Simulation summary

## La2NiPd3As4 [P-4m2, no. 115]
r2SCAN results
unit cell volume (Z = 1): 191.6 Å³

## Ta3NbAs4Se4 [C2, no. 5]
PET-OMat-S (machine-learned potential) results
conventional cell volume: 457.3 Å³
number of atoms in the cell: 24
volume per atom: 19.05 Å³

## LaNp4O12 [P-1, no. 2]
r²SCAN+U results
unit cell volume (Z = 1): 294.8 Å³

## NpCu5Al7 [Imm2, no. 44]
r2SCAN results
unit-cell volume (Z = 2): 382.2 Å³
volume per atom: 14.70 Å³

## Al2SbCl [R-3m, no. 166]
PET-OMat-S (machine-learned potential) results
conventional cell volume (hexagonal axes, 12 atoms): 298.1 Å³

## V2MoIr [Fm-3m, no. 225]
HSE06 results
conventional cell volume (Z = 4): 218.8 Å³

## SiGe [I-4m2, no. 119]
WC results
volume of the unit cell: 257.3 Å³
number of formula units Z: 6

## La2AlRhO6 [P21/c, no. 14]
r2SCAN results
unit cell volume: 234.0 Å³
number of atoms in the cell: 20

## cadmium metastannate [R32, no. 155]
CHGNet 0.3.0 (machine-learned potential) results
unit cell volume (hexagonal axes): 404.3 Å³
number of atoms in the cell: 30
volume per atom: 13.48 Å³

## L10 NiPt [P4/mmm]
PBE results
cell volume V (Z = 1): 26.84 Å³

## GeSiN2O [Cc]
PBEsol results
unit-cell volume: 257.9 Å³
number of atoms in the cell: 20
volume per atom: 12.89 Å³

## Hg5Ga2Ge2Se11 [P1, no. 1]
r2SCAN results
unit cell volume: 564.0 Å³
number of atoms in the cell: 20

## MgZn2Se3 [P3m1, no. 156]
PBEsol results
unit cell volume: 141.6 Å³
number of atoms in the cell: 6
volume per atom: 23.60 Å³

## 3R-MoTe2 [R3m]
LDA results
conventional cell volume (hexagonal axes, 9 atoms): 215.3 Å³
volume per atom: 23.93 Å³

## HfZr2Rh6Ga3 [Immm, no. 71]
r²SCAN+D3(BJ)+SOC results
volume of the unit cell: 365.3 Å³
number of formula units Z: 2

## GaAl2P3 [R3m]
r²SCAN+rVV10 results
unit-cell volume (hexagonal axes, 18 atoms): 366.1 Å³
volume per atom: 20.34 Å³